Simulation summary

Task: estimate the PBEsol result for Ag3Co6Ru (space group P3m1, trigonal).
Answer: unit cell volume (Z = 1) 126.9 Å³